r2SCAN+SOC predicts that NbS2Br2 (P-1) has a thermoelectric power of the undoped crystal at 900 K with density-of-states scattering of -728 uV/K.